DFT results

## La3RhIr2Sn3 (P-62m)
DFT (r2SCAN) results
average interband ε₂ between 800 and 2500 nm: 23

## Y2Co2In (Immm)
DFT (r2SCAN) results
color coordinate L*: 77
redness (a*): 1
b* value: -1
chroma (C*ab): 2